Crystal & Space group & Method & Result \\
\hline
ordered MgS0.6Se0.4 & #160 & PBE & volume of the conventional unit cell (hexagonal axes, 30 atoms) 736.2 Å³ \\
Cd2SeTe & P3m1 & PBE & volume of the conventional unit cell 132.0 Å³; number of formula units Z 1 \\